Sr2HfO4 [Pbam] by r2SCAN → single-crystal elastic constant C11 220 GPa, single-crystal elastic constant C12 94.4 GPa, single-crystal elastic constant C13 57.3 GPa, single-crystal elastic constant C22 167 GPa, single-crystal elastic constant C23 78.7 GPa, single-crystal elastic constant C33 256 GPa
Hg$_3$AuK [Cmcm] by r2SCAN → bulk modulus K 29 GPa
RhInCa$_2$O$_6$ [P2$_1$/c] by r2SCAN → average Bader volume of Ca 11.4 Å3, average Bader volume of In 11.3 Å3, average Bader volume of Rh 10.1 Å3, average Bader volume of O 12.8 Å3
Ca4Ir2Pt2C3N [Fmmm] by optB86b-vdW (remark: doubtful: it includes the strain energy of another functional's geometry) → formation energy from the elements -0.4 eV/atom
Zn$_3$N$_2$ [I4/mmm], lattice fixed to that of Mn$_3$N$_2$ by OFR2 → D(E) averaged from about 0.2 eV below to about 0.2 eV above E$_F$ 0.255 states/eV per atom
4H-SiC–Zr$_{0.6}$Ta$_{0.4}$O$_{2.2}$ interface by dielectric-dependent PBE0 (remark: a learned potential made the glass) → calculated dielectric film band gap (E$_g$) 5.487 eV
KSmSe2 [R-3m], at 0.5 GPa by CHGNet 0.3.0 (machine-learned potential) → V/N 30 Å³ per atom
Ca3Au2Pb3 [P-62m] by r2SCAN → nearest-neighbour Au–Pb distance 3.09 Å, nearest-neighbour Ca–Au distance 3.11 Å